compound & space group & theory & result \\
\hline
trigonal Ba3Pd9SbP2 & P-3m1 & DFT-r2SCAN & electrons per atom (filled shells, Sb 5p) 3.8; band centre from the Fermi level (filled shells, Sb 5p) -3.32 eV; electrons per atom (filled shells, P 3p) 3.8; band centre from the Fermi level (filled shells, P 3p) -4.14 eV \\
monoclinic C8H12ClN3O3S & P2_1 & r2SCAN+rVV10 & electrons per atom (filled shells, C 2p) 2.5; band centre from the valence band top (filled shells, C 2p) -5.90 eV; electrons per atom (filled shells, H 1s) 0.6; band centre from the valence band top (filled shells, H 1s) -6.31 eV; electrons per atom (filled shells, O 2p) 4.6; band centre from the valence band top (filled shells, O 2p) -3.75 eV \\
monoclinic Ga3Al7 & C2/m & DFT-r2SCAN & electrons per atom (filled shells, Ga 4s) 1.1; band centre from the Fermi level (filled shells, Ga 4s) -5.83 eV; electrons per atom (filled shells, Ga 4p) 2.1; band centre from the Fermi level (filled shells, Ga 4p) -4.47 eV; electrons per atom (filled shells, Al 3p) 2.0; band centre from the Fermi level (filled shells, Al 3p) -4.73 eV \\
Ca2MgPd3Al4 & P-4m2 & DFT-r2SCAN & electrons per atom (filled shells, Pd 4d) 9.4; band centre from the Fermi level (filled shells, Pd 4d) -3.63 eV; electrons per atom (filled shells, Al 3p) 2.5; band centre from the Fermi level (filled shells, Al 3p) -2.56 eV \\
orthorhombic Cu14AlSi & Amm2 & DFT-r2SCAN & electrons per atom (filled shells, Cu 3d) 9.8; band centre from the Fermi level (filled shells, Cu 3d) -3.20 eV; electrons per atom (filled shells, Al 3p) 2.8; band centre from the Fermi level (filled shells, Al 3p) -4.67 eV; electrons per atom (filled shells, Si 3p) 3.3; band centre from the Fermi level (filled shells, Si 3p) -4.79 eV \\
orthorhombic K3AgSe4 & Immm & r2SCAN+rVV10 & electrons per atom (filled shells, K 3p) 6.0; band centre from the Fermi level (filled shells, K 3p) -14.25 eV; electrons per atom (filled shells, Ag 4d) 9.8; band centre from the Fermi level (filled shells, Ag 4d) -4.45 eV; electrons per atom (filled shells, Se 4p) 4.7; band centre from the Fermi level (filled shells, Se 4p) -2.77 eV \\
PtSe2 & Pnma & DFT-r2SCAN & electrons per atom (filled shells, Pt 5d) 8.4; band centre from the valence band top (filled shells, Pt 5d) -4.27 eV; electrons per atom (filled shells, Se 4p) 4.3; band centre from the valence band top (filled shells, Se 4p) -3.66 eV \\
cubic CuTi4Se8 & F-43m & DFT-r2SCAN & electrons per atom (filled shells, Cu 3d) 9.7; band centre from the Fermi level (filled shells, Cu 3d) -2.51 eV; electrons per atom (filled shells, Ti 3d) 2.7; band centre from the Fermi level (filled shells, Ti 3d) -3.09 eV; electrons per atom (filled shells, Se 4p) 4.6; band centre from the Fermi level (filled shells, Se 4p) -3.43 eV \\
PtAu2Sb6 & P-31m & r2SCAN+rVV10 & electrons per atom (filled shells, Sb 5p) 3.3; band centre from the Fermi level (filled shells, Sb 5p) -3.57 eV \\
monoclinic La3Al2Si4 & C2/m & DFT-r2SCAN & electrons per atom (filled shells, La 5d) 2.3; band centre from the Fermi level (filled shells, La 5d) -2.56 eV; electrons per atom (filled shells, La 4f) 0.2; band centre from the Fermi level (filled shells, La 4f) -1.89 eV; electrons per atom (filled shells, Al 3p) 1.9; band centre from the Fermi level (filled shells, Al 3p) -4.11 eV \\
tetragonal Rh3Zn2Ga & P4/mmm & DFT-r2SCAN & electrons per atom (filled shells, Ga 4p) 2.2; band centre from the Fermi level (filled shells, Ga 4p) -4.13 eV \\
orthorhombic Zr2GaAl5 & Pbam & DFT-r2SCAN & electrons per atom (filled shells, Zr 4d) 3.5; band centre from the Fermi level (filled shells, Zr 4d) -2.86 eV; electrons per atom (filled shells, Ga 4s) 1.0; band centre from the Fermi level (filled shells, Ga 4s) -7.29 eV; electrons per atom (filled shells, Ga 4p) 2.2; band centre from the Fermi level (filled shells, Ga 4p) -4.07 eV \\